First-principles data

Within PET-OMat-S (machine-learned potential), In8N5P3 (space group P3m1) is found to have a unit cell volume (16 atoms) of 313.0 Å³.

Within DFT-PBEsol, Al4As5Ga2P (space group P3m1) is found to have a unit cell volume (Z = 1) of 269.0 Å³ and a volume per atom of 22.42 Å³.

Within DFT-r2SCAN, intermetallic MgCd2Ga (space group Cmcm) (remark: doubtful: it relaxed to a cell whose proportions differ from the given one's by over 8%) is found to have a unit cell volume of 328.5 Å³ and a number of formula units Z of 4.

Within DFT-PBEsol, intermetallic TiNiCd (space group P-62m) is found to have a unit cell volume of 134.1 Å³ and a number of atoms in the cell of 9.

Within DFT-PBE, Li10Be2O7 (space group P-1) is found to have a unit cell volume (Z = 1) of 161.9 Å³.

the indium gallium antimonide InGa5Sb6 (space group Pmm2) was studied in DFT-PBEsol, where its unit cell volume (Z = 1) equals 354.3 Å³ and its volume per atom equals 29.53 Å³.

Within PET-OMat-S (machine-learned potential), the technetium palladium platinum oxide TcPd2PtO6 (space group Cmmm) is found to have a unit cell volume (Z = 2) of 230.2 Å³.

SeTeW (space group P-6m2) was studied in DFT (LDA), where its unit cell volume equals 131.3 Å³, its number of formula units Z equals 2 and its volume per atom equals 21.88 Å³.

Within SevenNet-l3i5 (machine-learned potential), Ba3GaO (space group Pm-3m) is found to have a unit cell volume (Z = 1) of 167.1 Å³.

AgF5ORb2Zr (space group I4mm) was studied in sX-LDA, where its unit cell volume (20 atoms) equals 334.0 Å³.

YGaN2 (space group P3m1) was studied in MACE-MPA-0 (machine-learned potential), where its unit cell volume equals 61.36 Å³ and its number of formula units Z equals 1.

the praseodymium rhodium germanide PrRh2Ge2 (space group I4/mmm) was studied in DFT-r2SCAN, where its unit cell volume equals 182.8 Å³ and its number of atoms in the cell equals 10.

Within MACE-MPA-0 (machine-learned potential), intermetallic Hf2Ni2Al (space group P4/mbm) is found to have a unit cell volume (10 atoms) of 161.6 Å³.

MgBe2Zn2S5 (space group R3m) was studied in DFT-r2SCAN, where its unit cell volume (hexagonal axes, 30 atoms) equals 542.0 Å³.

AgBMn2S4 (space group Pmn21) was studied in DFT-r2SCAN, where its unit cell volume (Z = 2) equals 301.0 Å³.

Within DFT-PBEsol, CaSc2ZrO6 (space group I-42m) is found to have a unit cell volume of 240.6 Å³ and a number of atoms in the cell of 20.